First-principles data

DFT (PBEsol) run on intermetallic Hf2CrIn (Cmmm, no. 65) finished: N(E) within ~0.4 eV of EF = 0.719 states/eV per atom
hybrid DFT (HSE06) run on GdPd2Ga2Si (Cmmm) finished: N(E) within ~0.4 eV of EF = 0.231 states/eV per atom, spin polarization near the Fermi level = -3.78 %, G_Hill = 66.13 GPa, Young's modulus (Voigt–Reuss–Hill average) = 169.2 GPa, largest single-site spin moment (m_max) = 7.106 μB, Poisson's ratio (Voigt–Reuss–Hill average) = 0.280